Calculated properties

Lu$_4$Li$_2$O$_7$ (space group C2/c, No. 15) / r2SCAN / total magnetic moment per formula unit: 0.00 μB